| Compound | Symmetry | System | Functional | Remark | Electron effective mass [electron masses] |
|---|---|---|---|---|---|
| CsAu(IO3)4 | C2, no. 5 | - | r²SCAN | - | 5.80 |
| AgZnRhF6 | P-31c | - | r²SCAN | - | 6.10 |
| YNbON2 | Pmc21, no. 26 | - | r²SCAN | - | 1.20 |
| GaAl2As3 | Cm | - | PBEsol | - | 0.08 |
| InGa3Al3Sb7 | R3m, no. 160 | - | r²SCAN | doubtful: the gap is so narrow that the bands may be inverted | 0.04 |
| gadolinium oxyselenide | P-3m1, no. 164 | - | r²SCAN | - | 0.90 |
| WOBr2I2 | P1 | - | LDA | - | 0.41 |
| Ga2V2O7 | C2/c, no. 15 | - | r2SCAN+U | - | 5.10 |
| Sr4BaS5 | I4/mmm, no. 139 | - | PBEsol | - | 0.43 |
| mercury(I) iodide | I4/mmm, no. 139 | at 0.5 GPa | LDA | - | 0.19 |
| C20H10I8O4 | P-1, no. 2 | - | LDA | doubtful | 2.53 |
| HgAlSCl | P3m1, no. 156 | - | r2SCAN+D3(BJ)-ATM | doubtful: it relaxed to a cell whose proportions differ from the given one's by over 8% | 0.34 |